| Crystal | Space group | Case | Functional | Remark | Result | experiment |
|---|---|---|---|---|---|---|
| Ag3Sn | Imm2 | - | r²SCAN | - | mass per unit volume 9.672 g cm⁻³; average nearest-neighbor distance ⟨dNN⟩ 2.921 Å; a 3.078 Å; b-axis length 9.530 Å; cell length c 5.178 Å; minimum nearest-neighbour distance for Sn 2.916 Å | Ag3Sn (Cu3Ti type (oP8), Pmmn): density = 9.93 g/cm³ |
| CaPd2F6 | C2/c | conduction electrons | HSE06 + spin-orbit coupling | - | maximum S²σ/τ at 300 K 13 ×10¹⁰ W/(m K² s); maximum S²σ/τ at 600 K 24 ×10¹⁰ W/(m K² s); maximum S²σ/τ at 900 K 31 ×10¹⁰ W/(m K² s) | - |
| Tl2HgGeTe4 | I-42m | - | r2SCAN + spin-orbit coupling | The undoped crystal's own electrons and holes change the coefficient by 10 μV/K or more up to 10¹⁹ per cm³ at 300 K, up to 10²⁰ at 600 K and up to 10²⁰ at 900 K, and the second set's often at heavier doping and lower temperature too. Those values, of which some even have their sign reversed, hang on the gap, and on giving electrons and holes the same relaxation time. r2SCAN usually makes a gap too narrow. HSE06 gives these bands a gap of 0.32 eV | Seebeck coefficient Sa of the undoped material at 300 K -108 μV/K; Seebeck coefficient Sa of the undoped material at 600 K -96 μV/K; Seebeck coefficient Sa of the undoped material at 900 K -102 μV/K; intrinsic Seebeck coefficient along the c axis at 300 K -300 μV/K; intrinsic Seebeck coefficient along the c axis at 600 K -225 μV/K; intrinsic Seebeck coefficient along the c axis at 900 K -188 μV/K | - |
| ZrCu3Zn9 | C2/m | - | r²SCAN | - | ΔEf -0.20 eV atom⁻¹ | - |
| U2Mo | I4/mmm | - | MACE-MPA-0 (machine-learned potential) | - | ΔEf 0.08 eV atom⁻¹ | - |
| sulvanite-type copper vanadium telluride | - | substitutional iodine on the tellurium site | r2SCAN+rVV10 with HSE06 band edges | further charges may be stable | 0–0 transition energy for electron capture starting from charge state +1 0.69 eV; lattice relaxation energy for electron capture by the +1 charge state 0.10 eV; average phonon energy for electron capture in charge state +1 18 meV; peak photon energy emitted if electron capture by the +1 charge state is radiative 0.59 eV | - |
| cubic silver phosphate | - | - | revTPSS | - | median optical transition energy E_med 6.581 eV | - |
| AgCu2AsTe4 | I-42m | -1.6% (001) biaxial strain | r²SCAN | - | mean atomic volume 27.7 Å3/atom | - |